## Nb5Ga3 (space group I4/mcm)
r2SCAN results
distance to the convex hull: 10 meV/atom
cohesive energy of the solid: 5.50 eV/atom
Fermi-level density of states: 0.52 per eV per atom
bare electronic specific heat coefficient γ: 9.92 mJ/(mol K²)
volumetric mass density: 8.32 g cm⁻³

## Al$_5$Ag$_{12}$Ba$_2$ (space group R$\bar{3}$m)
r2SCAN results
distance to the convex hull: 40 meV/atom
cohesive energy of the solid: 3.13 eV/atom
Fermi-level density of states: 0.36 per eV per atom
bare electronic specific heat coefficient γ: 16.3 mJ/(mol K²)
volumetric mass density: 7.48 g cm⁻³

## Al$_3$Hf$_5$ (space group P6$_3$/mcm)
r2SCAN results
distance to the convex hull: 49 meV/atom
cohesive energy of the solid: 5.66 eV/atom
Fermi-level density of states: 0.80 per eV per atom
bare electronic specific heat coefficient γ: 15.04 mJ/(mol K²)
volumetric mass density: 10.04 g cm⁻³
formation energy with SOC: -0.344 eV/atom

## Ni$_7$Sc$_4$Ge$_6$ (space group Im$\bar{3}$m)
r2SCAN results
distance to the convex hull: 26 meV/atom
cohesive energy of the solid: 4.90 eV/atom
Fermi-level density of states: 0.67 per eV per atom
bare electronic specific heat coefficient γ: 26.9 mJ/(mol K²)
volumetric mass density: 7.00 g cm⁻³

## LaYRhPt (space group Amm2)
r2SCAN results
distance to the convex hull: 34 meV/atom
cohesive energy of the solid: 5.84 eV/atom
Fermi-level density of states: 0.54 per eV per atom
bare electronic specific heat coefficient γ: 5.08 mJ/(mol K²)
volumetric mass density: 9.50 g cm⁻³
formation energy with SOC: -1.027 eV/atom

## Mn$_8$Zr$_3$Sc (space group Cm)
r2SCAN results
distance to the convex hull: 27 meV/atom
cohesive energy of the solid: 4.05 eV/atom
Fermi-level density of states: 0.71 per eV per atom
bare electronic specific heat coefficient γ: 20.2 mJ/(mol K²)
volumetric mass density: 6.29 g cm⁻³

## HfGeTe (space group P4/nmm)
r2SCAN+rVV10 results
distance to the convex hull: 0.0 meV/atom
cohesive energy of the solid: 5.20 eV/atom
Fermi-level density of states: 0.19 per eV per atom
bare electronic specific heat coefficient γ: 1.35 mJ/(mol K²)
volumetric mass density: 9.17 g cm⁻³
formation energy with SOC: -0.778 eV/atom
experiment: density = 9.88 g/cm³ (tetragonal, X-ray density)

## InCo$_2$Nb$_2$ (space group P4/mbm)
r2SCAN results
distance to the convex hull: 29 meV/atom
cohesive energy of the solid: 5.04 eV/atom
Fermi-level density of states: 0.40 per eV per atom
bare electronic specific heat coefficient γ: 4.75 mJ/(mol K²)
volumetric mass density: 8.99 g cm⁻³

## Th6Mn23-type Fe$_{23}$Yb$_6$
r2SCAN results
distance to the convex hull: 68 meV/atom
cohesive energy of the solid: 4.06 eV/atom
Fermi-level density of states: 1.24 per eV per atom
bare electronic specific heat coefficient γ: 85.0 mJ/(mol K²)
volumetric mass density: 8.89 g cm⁻³
formation energy with SOC: 0.040 eV/atom

## AuCoSe$_2$ (space group P6$_3$/mmc)
r2SCAN results
distance to the convex hull: 0.0 meV/atom
cohesive energy of the solid: 3.56 eV/atom
Fermi-level density of states: 0.06 per eV per atom
bare electronic specific heat coefficient γ: 0.56 mJ/(mol K²)
volumetric mass density: 8.72 g cm⁻³
formation energy with SOC: -0.247 eV/atom

## TiMg$_2$Sc$_2$ (space group I4/mmm)
r2SCAN results
distance to the convex hull: 14 meV/atom
cohesive energy of the solid: 3.25 eV/atom
Fermi-level density of states: 0.47 per eV per atom
bare electronic specific heat coefficient γ: 5.50 mJ/(mol K²)
volumetric mass density: 2.77 g cm⁻³

## Sc$_3$La$_2$Si$_4$ (space group Pnma)
r2SCAN results
distance to the convex hull: 0.0 meV/atom
cohesive energy of the solid: 5.13 eV/atom
Fermi-level density of states: 0.78 per eV per atom
bare electronic specific heat coefficient γ: 16.56 mJ/(mol K²)
volumetric mass density: 4.36 g cm⁻³

## La$_3$Ba$_5$Te$_8$ (space group R$\bar{3}$m)
r2SCAN+rVV10 results
distance to the convex hull: 33 meV/atom
cohesive energy of the solid: 4.72 eV/atom
Fermi-level density of states: 0.44 per eV per atom
bare electronic specific heat coefficient γ: 16.6 mJ/(mol K²)
volumetric mass density: 5.68 g cm⁻³
formation energy with SOC: -1.973 eV/atom

## Ir$_2$LaP$_2$ (space group I4/mmm)
r2SCAN results
distance to the convex hull: 71 meV/atom
cohesive energy of the solid: 6.07 eV/atom
Fermi-level density of states: 0.35 per eV per atom
bare electronic specific heat coefficient γ: 4.15 mJ/(mol K²)
volumetric mass density: 10.99 g cm⁻³
formation energy with SOC: -1.072 eV/atom

## SnRhHf (space group F$\bar{4}$3m)
r2SCAN results
distance to the convex hull: 24 meV/atom
cohesive energy of the solid: 5.77 eV/atom
Fermi-level density of states: 1.19 per eV per atom
bare electronic specific heat coefficient γ: 8.43 mJ/(mol K²)
volumetric mass density: 10.62 g cm⁻³
formation energy with SOC: -0.749 eV/atom

## BaNd2Mn2O7 (space group I4/mmm)
r2SCAN+U results
distance to the convex hull: 6 meV/atom
Fermi-level density of states: 0.08 per eV per atom
bare electronic specific heat coefficient γ: 2.3 mJ/(mol K²)
volumetric mass density: 6.85 g cm⁻³
total mag. moment w/o 4f contribution: 8 μB per formula unit

## Zn$_6$Cu$_2$Mg (space group Immm)
r2SCAN results
distance to the convex hull: 107 meV/atom
cohesive energy of the solid: 2.06 eV/atom
Fermi-level density of states: 0.25 per eV per atom
bare electronic specific heat coefficient γ: 5.22 mJ/(mol K²)
volumetric mass density: 7.00 g cm⁻³

## Zn$_2$Au$_2$Ba$_3$ (space group Immm)
r2SCAN results
distance to the convex hull: 16 meV/atom
cohesive energy of the solid: 2.81 eV/atom
Fermi-level density of states: 0.67 per eV per atom
bare electronic specific heat coefficient γ: 11.13 mJ/(mol K²)
volumetric mass density: 7.04 g cm⁻³
formation energy with SOC: -0.540 eV/atom

## Nd4Ni3O10 (space group P21/c)
r2SCAN+U results
distance to the convex hull: 3 meV/atom
Fermi-level density of states: 0.12 per eV per atom
bare electronic specific heat coefficient γ: 4.8 mJ/(mol K²)
volumetric mass density: 7.48 g cm⁻³
total mag. moment w/o 4f contribution: 4 μB per formula unit

## AlGaRh$_4$Sc$_2$ (space group P4/mmm)
r2SCAN results
distance to the convex hull: 0.0 meV/atom
cohesive energy of the solid: 5.63 eV/atom
Fermi-level density of states: 0.12 per eV per atom
bare electronic specific heat coefficient γ: 2.24 mJ/(mol K²)
volumetric mass density: 8.40 g cm⁻³

## Sn$_6$Ag$_6$Ba (space group Immm)
r2SCAN results
distance to the convex hull: 83 meV/atom
cohesive energy of the solid: 3.07 eV/atom
Fermi-level density of states: 0.32 per eV per atom
bare electronic specific heat coefficient γ: 9.9 mJ/(mol K²)
volumetric mass density: 8.30 g cm⁻³
formation energy with SOC: -0.085 eV/atom

## TaNi9Si2 (space group P4/mmm)
r2SCAN results
distance to the convex hull: 14 meV/atom
cohesive energy of the solid: 5.32 eV/atom
Fermi-level density of states: 0.30 per eV per atom
bare electronic specific heat coefficient γ: 8.6 mJ/(mol K²)
volumetric mass density: 9.67 g cm⁻³
formation energy with SOC: -0.393 eV/atom

## NaGa2UI8 (space group P2/m)
r2SCAN+U results
distance to the convex hull: 176 meV/atom
Fermi-level density of states: 0.50 per eV per atom
bare electronic specific heat coefficient γ: 14.2 mJ/(mol K²)
volumetric mass density: 4.87 g cm⁻³
Fermi-level DOS including spin-orbit effects: 0.48 per eV per atom

## HgSbAs (space group P3m1)
r2SCAN+rVV10 results
distance to the convex hull: 59 meV/atom
cohesive energy of the solid: 2.15 eV/atom
Fermi-level density of states: 0.27 per eV per atom
bare electronic specific heat coefficient γ: 1.92 mJ/(mol K²)
volumetric mass density: 8.56 g cm⁻³
formation energy with SOC: 0.055 eV/atom

## Au$_3$Y (space group P6$_3$/mmc)
r2SCAN results
distance to the convex hull: 36 meV/atom
cohesive energy of the solid: 4.32 eV/atom
Fermi-level density of states: 0.36 per eV per atom
bare electronic specific heat coefficient γ: 3.44 mJ/(mol K²)
volumetric mass density: 14.07 g cm⁻³
formation energy with SOC: -0.725 eV/atom

## Sn$_3$ZnBa$_3$ (space group C2/m)
r2SCAN results
distance to the convex hull: 43 meV/atom
cohesive energy of the solid: 3.19 eV/atom
Fermi-level density of states: 0.13 per eV per atom
bare electronic specific heat coefficient γ: 2.17 mJ/(mol K²)
volumetric mass density: 5.61 g cm⁻³
formation energy with SOC: -0.715 eV/atom

## ZnIr$_2$Sc$_2$ (space group C2/c)
r2SCAN results
distance to the convex hull: 123 meV/atom
cohesive energy of the solid: 5.57 eV/atom
Fermi-level density of states: 0.35 per eV per atom
bare electronic specific heat coefficient γ: 4.20 mJ/(mol K²)
volumetric mass density: 10.1 g cm⁻³
formation energy with SOC: -0.807 eV/atom

## Al$_6$Pt$_4$Ba (space group P$\bar{6}$m2)
r2SCAN results
distance to the convex hull: 47 meV/atom
cohesive energy of the solid: 5.18 eV/atom
Fermi-level density of states: 0.34 per eV per atom
bare electronic specific heat coefficient γ: 8.8 mJ/(mol K²)
volumetric mass density: 9.28 g cm⁻³
formation energy with SOC: -0.959 eV/atom

## In$_4$Zn$_2$Ba$_3$ (space group C2/m)
r2SCAN results
distance to the convex hull: 41 meV/atom
cohesive energy of the solid: 2.56 eV/atom
Fermi-level density of states: 0.20 per eV per atom
bare electronic specific heat coefficient γ: 4.23 mJ/(mol K²)
volumetric mass density: 5.90 g cm⁻³

## Y5Sn2Sb2 (space group Cmce)
r2SCAN+rVV10 results
distance to the convex hull: 11 meV/atom
cohesive energy of the solid: 4.92 eV/atom
Fermi-level density of states: 0.58 per eV per atom
bare electronic specific heat coefficient γ: 12.33 mJ/(mol K²)
volumetric mass density: 6.07 g cm⁻³
formation energy with SOC: -1.118 eV/atom

## Mg$_3$La$_5$ (space group P4/mmm)
r2SCAN results
distance to the convex hull: 9 meV/atom
cohesive energy of the solid: 3.19 eV/atom
Fermi-level density of states: 0.89 per eV per atom
bare electronic specific heat coefficient γ: 16.72 mJ/(mol K²)
volumetric mass density: 4.77 g cm⁻³

## Mg3Ni2In (space group Fd-3m)
r2SCAN results
distance to the convex hull: 3 meV/atom
cohesive energy of the solid: 2.97 eV/atom
Fermi-level density of states: 0.47 per eV per atom
bare electronic specific heat coefficient γ: 6.66 mJ/(mol K²)
volumetric mass density: 4.96 g cm⁻³